| Compound | Symmetry | Method | Remark | Result |
|---|---|---|---|---|
| monoclinic CsErGeSe3 | P21/m | r2SCAN+rVV10 | 4f levels left out | energy above hull (E_hull) 18 meV per atom; theoretical density 5.33 g/cm^3 |
| monoclinic B4GdH16K | P21/c | DFT (r2SCAN) | - | energy above hull (E_hull) 13 meV per atom; cohesive energy (E_coh) 3.39 eV atom⁻¹; theoretical density 1.93 g/cm^3 |
| rhombohedral ClCuPSm | R-3m | r2SCAN+rVV10 | 4f levels left out | energy above hull (E_hull) 23 meV per atom; theoretical density 5.49 g/cm^3 |
| rhombohedral Mn2O14Pr3Sb3 | R-3m | r2SCAN+U | 4f levels left out | energy above hull (E_hull) 0.0 meV per atom; theoretical density 6.41 g/cm^3; total magnetization excluding 4f moments 0.00 μB per formula unit; SOC-corrected formation energy -2.547 eV atom⁻¹ |
| monoclinic InKO6Si2 | C2/c | DFT (r2SCAN) | - | energy above hull (E_hull) 6 meV per atom; cohesive energy (E_coh) 5.59 eV atom⁻¹; theoretical density 4.12 g/cm^3 |
| monoclinic KCr(C2O4)2·2H2O | C2/m | r2SCAN+U | - | energy above hull (E_hull) 54 meV per atom; theoretical density 2.15 g/cm^3 |
| triclinic C25H32N2O7 | P1 | r2SCAN+rVV10 | - | energy above hull (E_hull) 208 meV per atom; cohesive energy (E_coh) 4.74 eV atom⁻¹; theoretical density 1.36 g/cm^3 |
| Mg2SnBr6 | P-31m | r2SCAN+rVV10 | - | energy above hull (E_hull) 35 meV per atom; cohesive energy (E_coh) 3.16 eV atom⁻¹; theoretical density 4.07 g/cm^3; SOC-corrected formation energy -1.376 eV atom⁻¹ |
| orthorhombic DyNaO4Si | Pnma | DFT (r2SCAN) | 4f levels left out | energy above hull (E_hull) 0.0 meV per atom; theoretical density 5.03 g/cm^3 |
| triclinic K4MnO4 | P-1 | r2SCAN+U | - | energy above hull (E_hull) 0.0 meV per atom; theoretical density 2.80 g/cm^3 |
| monoclinic CdK2NpS4 | P2/m | r2SCAN+rVV10 | - | energy above hull (E_hull) 20 meV per atom; cohesive energy (E_coh) 4.05 eV atom⁻¹; theoretical density 4.59 g/cm^3; SOC-corrected formation energy -1.498 eV atom⁻¹ |
| triclinic Br8CsHg2V | P-1 | r2SCAN+rVV10 | - | energy above hull (E_hull) 45 meV per atom; cohesive energy (E_coh) 2.57 eV atom⁻¹; theoretical density 5.16 g/cm^3; SOC-corrected formation energy -0.981 eV atom⁻¹ |